Computed values

DFT (PBEsol) run on chromium nitride CrN in P63mc, #186 finished: volume of the conventional unit cell (16 atoms) = 126.0 Å³